{"formula": "FeTe (iron(II) telluride)", "sg": "P6_3/mmc, no. 194", "xc": "r2SCAN", "magnetization μ_0M (r2SCAN) [T]": 0.00}